Computed values

DFT-r2SCAN gives orthorhombic Co₃Pt (space group #59) a D(E) averaged from about 0.4 eV below to about 0.4 eV above EF of 0.645 states/eV per atom, a spin polarization P close to the Fermi level of -60.82 % and a max. atomic spin moment ms of 2.018 Bohr magnetons.